Computed values

At the r2SCAN level, ZrSiAs [Pnma] shows an energy above hull of 91 meV/atom, a cohesive energy of 5.21 eV/atom, a states at Fermi level of 0.45 per eV per atom, an unenhanced Sommerfeld coefficient of 3.21 mJ/(mol K²) and a density of 5.92 g/cm³.
According to r2SCAN, Ti3SnH2 [Ama2] has an energy above hull of 12 meV/atom, a cohesive energy of 4.14 eV/atom, a states at Fermi level of 0.57 per eV per atom, an unenhanced Sommerfeld coefficient of 8.10 mJ/(mol K²), a density of 5.77 g/cm³ and a formation energy with spin-orbit coupling of -0.473 eV/atom.